SrTcO₃ (space group C2/m) | r2SCAN+rVV10 | unit cell volume: 296.5 Å³ | number of formula units Z: 4
InScAlAs₃ (space group Imm2) | PBE | cell volume V: 328.4 Å³ | number of atoms in the cell: 12
MoCu₂ (space group P4/mmm) | PBEsol | unit-cell volume: 50.21 Å³ | number of formula units Z: 1 | volume per atom: 16.74 Å³
CsCl-type RhIn (space group Pm3̄m) | r2SCAN+SOC | conventional cell volume (2 atoms): 33.07 Å³